Ag2 Br6 Rb2 Sr1 [C2/m, monoclinic]
functional: r2SCAN+rVV10
E above hull: 80 meV atom⁻¹
cohesive energy: 3.19 eV atom⁻¹
D_calc: 4.08 g/cm^3